Computed values

CuOSY (P4/nmm), electrons by HSE06 + spin-orbit coupling → absolute Seebeck coefficient S(T = 600 K) at doping level N = 1e+18 cm⁻³ -461 μV K⁻¹, absolute Seebeck coefficient S(T = 600 K) at doping level N = 1e+19 cm⁻³ -268 μV K⁻¹, absolute Seebeck coefficient S(T = 600 K) at doping level N = 1e+20 cm⁻³ -109 μV K⁻¹
ordered W$_{0.5}$Mo$_{0.5}$Se$_{2}$ (P$\bar{6}$m2), electrons by r2SCAN + spin-orbit coupling (remark: The undoped crystal's own electrons and holes change the coefficient by 10 μV/K or more up to 10¹⁸ per cm³ at 900 K, and the second set's often at heavier doping and lower temperature too. Those values hang on the gap, and on giving electrons and holes the same relaxation time. r2SCAN usually makes a gap too narrow. HSE06 gives these bands a gap of 1.30 eV) → absolute Seebeck coefficient S(T = 600 K) at doping level N = 1e+18 cm⁻³ -685 μV K⁻¹, absolute Seebeck coefficient S(T = 600 K) at doping level N = 1e+19 cm⁻³ -488 μV K⁻¹, absolute Seebeck coefficient S(T = 600 K) at doping level N = 1e+20 cm⁻³ -295 μV K⁻¹, absolute Seebeck coefficient S(T = 600 K) at doping level N = 1e+21 cm⁻³ -123 μV K⁻¹
InS$_{3}$Si (C2/m), electrons by r2SCAN + spin-orbit coupling → absolute Seebeck coefficient S(T = 600 K) at doping level N = 1e+18 cm⁻³ -613 μV K⁻¹, absolute Seebeck coefficient S(T = 600 K) at doping level N = 1e+19 cm⁻³ -416 μV K⁻¹, absolute Seebeck coefficient S(T = 600 K) at doping level N = 1e+20 cm⁻³ -230 μV K⁻¹, absolute Seebeck coefficient S(T = 600 K) at doping level N = 1e+21 cm⁻³ -112 μV K⁻¹
CCaCsFO$_{3}$ (P$\bar{6}$2m), electrons by r2SCAN + spin-orbit coupling → absolute Seebeck coefficient S(T = 600 K) at doping level N = 1e+18 cm⁻³ -510 μV K⁻¹, absolute Seebeck coefficient S(T = 600 K) at doping level N = 1e+19 cm⁻³ -314 μV K⁻¹, absolute Seebeck coefficient S(T = 600 K) at doping level N = 1e+20 cm⁻³ -135 μV K⁻¹, absolute Seebeck coefficient S(T = 600 K) at doping level N = 1e+21 cm⁻³ -29 μV K⁻¹
lithium bifluoride (R$\bar{3}$m), electrons by HSE06 + spin-orbit coupling → absolute Seebeck coefficient S(T = 600 K) at doping level N = 1e+18 cm⁻³ -545 μV K⁻¹, absolute Seebeck coefficient S(T = 600 K) at doping level N = 1e+19 cm⁻³ -348 μV K⁻¹, absolute Seebeck coefficient S(T = 600 K) at doping level N = 1e+20 cm⁻³ -164 μV K⁻¹, absolute Seebeck coefficient S(T = 600 K) at doping level N = 1e+21 cm⁻³ -46 μV K⁻¹
Ca2(SO3)(SO4) (P-1), electrons by r2SCAN + spin-orbit coupling → absolute Seebeck coefficient S(T = 600 K) at doping level N = 1e+18 cm⁻³ -720 μV K⁻¹, absolute Seebeck coefficient S(T = 600 K) at doping level N = 1e+19 cm⁻³ -522 μV K⁻¹, absolute Seebeck coefficient S(T = 600 K) at doping level N = 1e+20 cm⁻³ -325 μV K⁻¹, absolute Seebeck coefficient S(T = 600 K) at doping level N = 1e+21 cm⁻³ -137 μV K⁻¹
CdV2O6 (C2/m), holes by HSE06 + spin-orbit coupling → absolute Seebeck coefficient S(T = 600 K) at doping level N = 1e+18 cm⁻³ 841 μV K⁻¹, absolute Seebeck coefficient S(T = 600 K) at doping level N = 1e+19 cm⁻³ 642 μV K⁻¹, absolute Seebeck coefficient S(T = 600 K) at doping level N = 1e+20 cm⁻³ 444 μV K⁻¹, absolute Seebeck coefficient S(T = 600 K) at doping level N = 1e+21 cm⁻³ 245 μV K⁻¹
AsCaNSr$_{2}$ (Imma), electrons by HSE06 + spin-orbit coupling → absolute Seebeck coefficient S(T = 600 K) at doping level N = 1e+18 cm⁻³ -407 μV K⁻¹, absolute Seebeck coefficient S(T = 600 K) at doping level N = 1e+19 cm⁻³ -218 μV K⁻¹, absolute Seebeck coefficient S(T = 600 K) at doping level N = 1e+20 cm⁻³ -82 μV K⁻¹
ordered Mg$_{0.5}$Cd$_{0.5}$Te (I$\bar{4}$2d), electrons by HSE06 + spin-orbit coupling → absolute Seebeck coefficient S(T = 600 K) at doping level N = 1e+18 cm⁻³ -347 μV K⁻¹, absolute Seebeck coefficient S(T = 600 K) at doping level N = 1e+19 cm⁻³ -164 μV K⁻¹, absolute Seebeck coefficient S(T = 600 K) at doping level N = 1e+20 cm⁻³ -51 μV K⁻¹
AuAsO3 (C2/m), holes by r2SCAN + spin-orbit coupling (remark: The undoped crystal's own electrons and holes change the coefficient by 10 μV/K or more up to 10²⁰ per cm³ at 300 K, up to 10²⁰ at 600 K and up to 10²¹ at 900 K, and the second set's often at heavier doping and lower temperature too. Those values, of which some even have their sign reversed, hang on the overlap, and on giving electrons and holes the same relaxation time. r2SCAN can close a real gap. HSE06 gives these bands a gap of 0.30 eV) → absolute Seebeck coefficient S(T = 600 K) at doping level N = 1e+18 cm⁻³ -9 μV K⁻¹, absolute Seebeck coefficient S(T = 600 K) at doping level N = 1e+19 cm⁻³ -4 μV K⁻¹, absolute Seebeck coefficient S(T = 600 K) at doping level N = 1e+20 cm⁻³ 41 μV K⁻¹, absolute Seebeck coefficient S(T = 600 K) at doping level N = 1e+21 cm⁻³ 56 μV K⁻¹
strontium germanate (P$\bar{1}$), electrons by r2SCAN + spin-orbit coupling → absolute Seebeck coefficient S(T = 600 K) at doping level N = 1e+18 cm⁻³ -476 μV K⁻¹, absolute Seebeck coefficient S(T = 600 K) at doping level N = 1e+19 cm⁻³ -281 μV K⁻¹, absolute Seebeck coefficient S(T = 600 K) at doping level N = 1e+20 cm⁻³ -113 μV K⁻¹
GaNbPt (F$\bar{4}$3m), holes by r2SCAN + spin-orbit coupling (remark: The undoped crystal's own electrons and holes change the coefficient by 10 μV/K or more up to 10¹⁸ per cm³ at 600 K and up to 10¹⁹ at 900 K, and the second set's often at heavier doping and lower temperature too. Those values hang on the gap, and on giving electrons and holes the same relaxation time. HSE06 gives these bands a gap of 0.92 eV) → absolute Seebeck coefficient S(T = 600 K) at doping level N = 1e+18 cm⁻³ 584 μV K⁻¹, absolute Seebeck coefficient S(T = 600 K) at doping level N = 1e+19 cm⁻³ 438 μV K⁻¹, absolute Seebeck coefficient S(T = 600 K) at doping level N = 1e+20 cm⁻³ 258 μV K⁻¹, absolute Seebeck coefficient S(T = 600 K) at doping level N = 1e+21 cm⁻³ 104 μV K⁻¹